First-principles data

At the DFT-r2SCAN level, TmCr$_2$Si$_2$ (I4/mmm, tetragonal) shows a volume of the conventional unit cell (Z = 2) of 164.8 Å³ and a volume per atom of 16.48 Å³.

At the DFT-r2SCAN level, Cs5RbAu2O (I4mm) shows a unit cell volume of 770.0 Å³, a number of formula units Z of 2 and a volume per atom of 42.78 Å³.

According to DFT-r2SCAN, ZrSnTe$_4$ (P2/m, monoclinic) has a unit cell volume (Z = 1) of 204.3 Å³.

According to PET-OMat-S (machine-learned potential), CrAl$_3$ (I4/mmm, tetragonal) has a volume of the conventional unit cell of 115.9 Å³ and a number of formula units Z of 2.

According to r²SCAN+U, K2NaPu3O12 (R-3m) has a unit cell volume (hexagonal axes) of 876.4 Å³, a number of atoms in the cell of 54 and a volume per atom of 16.23 Å³.

According to DFT-PBEsol, Cs$_2$AlF$_5$ (P4/mmm, tetragonal) has a cell volume of 163.8 Å³, a number of atoms in the cell of 8 and a volume per atom of 20.47 Å³.

At the PBEsol+U+D3(BJ) level, LaCuF$_4$ (P4/mmm, tetragonal) shows a unit cell volume of 83.74 Å³ and a number of atoms in the cell of 6.

At the DFT-r2SCAN level, YAu$_3$F$_{12}$ (R$\bar{3}$c, rhombohedral) shows a unit-cell volume (hexagonal axes, 96 atoms) of 1461 Å³.